Computed values

HSE06 gives amorphous silicon aluminum yttrium oxynitride (Al/(Si+Al+Y) = 0.24, Y/(Si+Al+Y) = 0.18, N/(N+O) = 0.06) (remark: a learned potential made the glass) a calculated Eg including tail states of 5.206 eV.